Simulation summary

| compound | symmetry | method | result |
|---|---|---|---|
| YVN2 | P6_3/mmc, no. 194 | r2SCAN meta-GGA | unit cell volume (8 atoms) 88.86 Å³; volume per atom 11.11 Å³ |
| TiRh7 | Fm-3m, no. 225 | GFN1-xTB (tight binding) | unit cell volume (32 atoms) 453.8 Å³ |
| EuCuH3 | Pm-3m, no. 221 | r2SCAN meta-GGA | unit cell volume (Z = 1) 49.80 Å³ |
| ScAlPAs | R3m, no. 160 | r2SCAN meta-GGA | unit cell volume (hexagonal axes) 586.1 Å³; number of formula units Z 6 |
| IrO2 | P42/mnm | DFT (PBEsol) | unit cell volume (Z = 2) 63.06 Å³ |
| LiGd4RhSi4 | P2_1/m, no. 11 | r2SCAN meta-GGA | unit cell volume (20 atoms) 413.6 Å³ |
| AuAg | P2_1/m, no. 11 | EAM (force field) | unit cell volume 67.42 Å³; number of atoms in the cell 4; volume per atom 16.85 Å³ |
| Mg2Hf2Pt3 | R-3m, no. 166 | r2SCAN+D3(BJ)-ATM | unit cell volume (hexagonal axes, 21 atoms) 393.3 Å³; volume per atom 18.73 Å³ |
| NpPd2Ge2 | P21/m | r2SCAN meta-GGA | unit cell volume (10 atoms) 188.5 Å³ |
| MnFe2Ge3 | Cmmm | r2SCAN meta-GGA | unit cell volume 176.3 Å³; number of formula units Z 2 |
| ordered Si0.5Ge0.5 | I2_12_12_1, no. 24 | DFT (PBEsol) | unit cell volume 340.6 Å³; number of atoms in the cell 16 |
| CdHgO2 | P4/mmm | DFT (PBE) | unit cell volume (4 atoms) 57.05 Å³ |
| Ca2HfZrN4 | I-4m2, no. 119 | r2SCAN meta-GGA | unit cell volume 208.3 Å³; number of formula units Z 2; volume per atom 13.02 Å³ |
| Zr4SnSiGe2 | Cm, no. 8 | PET-OMat-S (machine-learned potential) | unit cell volume 632.1 Å³; number of formula units Z 4 |
| Hf2Zn2In | P4/mbm, no. 127 | r2SCAN meta-GGA | unit cell volume 185.1 Å³; number of atoms in the cell 10 |
| HfFe | Pm-3m, no. 221 | r2SCAN meta-GGA | unit cell volume 30.74 Å³; number of atoms in the cell 2 |
| In2NP | P3m1 | DFT (PBEsol) | unit cell volume 239.5 Å³; number of formula units Z 3; volume per atom 19.96 Å³ |
| LaLuPt | P4/nmm | r2SCAN+D4 | unit cell volume 158.8 Å³; number of formula units Z 2 |
| Cu2Al2SSe3 | C2, no. 5 | DFT (PBE) | unit cell volume 342.7 Å³; number of formula units Z 2 |
| Zn2Sn2As3N | C2, no. 5 | r2SCAN meta-GGA | unit cell volume (Z = 2) 346.7 Å³ |
| VTaC2 | R-3m, no. 166 | MACE-MPA-0 (machine-learned potential) | unit cell volume (hexagonal axes) 121.6 Å³; number of formula units Z 3; volume per atom 10.14 Å³ |
| Ga4PN3 | P-43m | r2SCAN+D4 | unit cell volume (8 atoms) 106.1 Å³ |
| Ba2ZrPbO6 | Fm-3m, no. 225 | DFT (PBEsol) | unit cell volume (40 atoms) 610.1 Å³; volume per atom 15.25 Å³ |
| orthorhombic GeSe | - | rVV10 | unit cell volume (Z = 4) 200.6 Å³ |
| zincblende CdSe | F-43m, no. 216 | SevenNet-0 (machine-learned potential) | unit cell volume (Z = 4) 239.7 Å³ |
| quartz (SiO2) | P3_221, no. 154 | HSE06 hybrid DFT | unit cell volume (Z = 3) 117.2 Å³; volume per atom 13.02 Å³ |
| Sn4CGe3 | P-4m2, no. 115 | AM05 | unit cell volume (Z = 1) 201.8 Å³ |
| VInO2 | R-3m, no. 166 | HSE06 hybrid DFT | unit cell volume (hexagonal axes) 155.0 Å³; number of formula units Z 3 |
| CaCu3B | P4mm | r2SCAN meta-GGA | unit cell volume 69.20 Å³; number of formula units Z 1 |
| TiNbC2 | P4/mmm, no. 123 | r2SCAN meta-GGA | unit cell volume 42.98 Å³; number of atoms in the cell 4 |
| SrSc3HfInCON | Cmcm | r2SCAN meta-GGA | unit cell volume 634.7 Å³; number of formula units Z 4; volume per atom 17.63 Å³ |
| Zr2PdAs3 | P-4m2 | r2SCAN meta-GGA | unit cell volume 113.4 Å³; number of atoms in the cell 6 |